DFT results

[hybrid DFT (HSE06)] NaAlAsH [P63mc]: cell volume V = 149.8 Å³, number of formula units Z = 2
[PET-OMat-S (machine-learned potential)] tetragonal Zn3FeY4 [P4/mmm]: unit-cell volume (Z = 1) = 176.5 Å³, volume per atom = 22.06 Å³
[PET-OMat-S+D3(BJ) (machine-learned potential)] Li2GeO3 [Cmc21]: unit-cell volume (24 atoms) = 253.6 Å³, volume per atom = 10.57 Å³
[DFT-PBEsol] B2 ruthenium aluminide [Pm-3m]: unit cell volume = 26.36 Å³, number of formula units Z = 1, volume per atom = 13.18 Å³
[r2SCANh] trigonal Mg6Ca3Sb2PAs3 [P31m]: unit-cell volume = 369.3 Å³, number of atoms in the cell = 15
[AM05] cubic AlNi2Mg [Fm-3m]: unit cell volume (Z = 4) = 201.4 Å³
[r2SCAN+SOC] tetragonal AgPt2Nb [P4/mmm]: unit cell volume = 65.53 Å³, number of formula units Z = 1
[PET-MAD-S 1.6+D3(BJ) (machine-learned potential)] monoclinic ZrHfCl8 [P2]: unit cell volume = 272.7 Å³, number of atoms in the cell = 10
[r2SCAN+rVV10] monoclinic PuPbRb2Br8 [P2/m]: cell volume = 469.3 Å³, number of formula units Z = 1
[r2SCAN+rVV10] monoclinic Al4Cu2NiCoPt2 [Cm]: volume of the conventional unit cell (Z = 2) = 283.8 Å³
[DFT (r2SCAN)] cubic AlLaS3 [Pm-3m]: volume of the unit cell (Z = 1) = 101.2 Å³
[DFT-PBEsol] tetragonal Ga2AgPt2 [P4/mbm]: unit cell volume (10 atoms) = 154.9 Å³, volume per atom = 15.49 Å³
[DFT-PBEsol] rhombohedral V2TaZrO6 [R3]: cell volume V (hexagonal axes, Z = 3) = 328.2 Å³
[DFT-PBEsol] monoclinic AlCu8 [C2/m]: conventional cell volume = 211.5 Å³, number of formula units Z = 2
[DFT (r2SCAN)] orthorhombic AlYC [Cmcm]: volume of the conventional unit cell (12 atoms) = 196.7 Å³
[PBE+D3(BJ)] trigonal ReMo2TiS8 [P3m1]: cell volume V (Z = 1) = 208.9 Å³, volume per atom = 17.41 Å³
[DFT-PBEsol] trigonal AlGa7N4P4 [P3m1]: volume of the unit cell = 245.8 Å³, number of formula units Z = 1
[rVV10] L12 CrPd3 [Pm-3m] (remark: not the ground state): volume of the unit cell = 60.69 Å³, number of atoms in the cell = 4
[DFT-PBE] pyrite-type tin dioxide: unit cell volume (12 atoms) = 141.5 Å³, volume per atom = 11.79 Å³
[OFR2] monoclinic NbTaY6O14 [C2]: conventional cell volume = 576.7 Å³, number of atoms in the cell = 44
[HSEsol] hexagonal SrH2 (strontium hydride) [P63/mmc]: volume of the unit cell = 80.10 Å³, number of atoms in the cell = 6
[DFT (r2SCAN)] rhombohedral PtCo2Fe5 [R3m]: volume of the unit cell (hexagonal axes, 24 atoms) = 292.4 Å³, volume per atom = 12.18 Å³
[r2SCAN+U] rhombohedral WVF6 [R-3]: volume of the unit cell (hexagonal axes, 24 atoms) = 326.4 Å³
[DFT-PBEsol] orthorhombic Ir5Ta [Cmmm]: volume of the conventional unit cell (12 atoms) = 173.8 Å³
[hybrid DFT (HSE06)] tetragonal ZnReNb2 [P4/mmm]: volume of the unit cell = 64.56 Å³, number of atoms in the cell = 4
[DFT (r2SCAN)] hexagonal PdRaP [P-6m2]: conventional cell volume = 77.34 Å³, number of formula units Z = 1, volume per atom = 25.78 Å³
[DFT-PBE] orthorhombic Pt2PdCs6 [Immm]: unit cell volume = 865.6 Å³, number of formula units Z = 2
[DFT (r2SCAN)] tetragonal In4AgLa5 [P4/mmm]: conventional cell volume (10 atoms) = 302.7 Å³
[DFT (r2SCAN)] triclinic Sm3K9Si12O32F2 [P-1]: cell volume V (58 atoms) = 892.6 Å³, volume per atom = 15.39 Å³
[DFT-PBEsol] Sr2CaSbBrCl2 [P4/mmm]: unit-cell volume = 234.5 Å³, number of formula units Z = 1, volume per atom = 33.50 Å³
[DFT-PBE] tetragonal MoRe2O9 [P4/mmm]: unit cell volume = 164.7 Å³, number of formula units Z = 1
[DFT-PBE] trigonal AlInN2 [P3m1]: unit cell volume = 53.02 Å³, number of formula units Z = 1